Simulation summary

| Crystal | Symmetry | Case | Theory | Surface electron affinity χ [eV] |
|---|---|---|---|---|
| Ba<sub>6</sub>TeSe<sub>2</sub>S<sub>3</sub> | C2/m, no. 12 | (11-2) face, Ba termination above Ba<sub>4</sub>TeSe<sub>2</sub>S<sub>3</sub>, from the bulk band edges | DFT-HSE06 | 2.11 |
| SrMgCoF<sub>6</sub> | P-31c, no. 163 | (10-10) face, Co (out of MgCo) termination above a half-occupied layer of F, a half-occupied layer of F, Mg (out of MgCo) and Sr<sub>2</sub>F<sub>4</sub>, from the bulk band edges | r2SCAN+U | 2.03 |
| KCoP3O9 | P-6c2 | (11-20) surface, ending in 2 O (out of 5 O) over half a plane of P2O4, O, P, 3 O (out of 5 O) and P, from the bulk band edges | r2SCAN+U | 2.36 |
| In<sub>6</sub>WO<sub>12</sub> | R-3, no. 148 | (10-11) face, InO<sub>2</sub> termination above In, from the bulk band edges | DFT-HSE06 | 4.23 |